Simulation summary

PBEsol gives Pb₃SnSe₂Te₂ (C2/m) a conventional cell volume of 481.0 Å³ and a number of formula units Z of 2.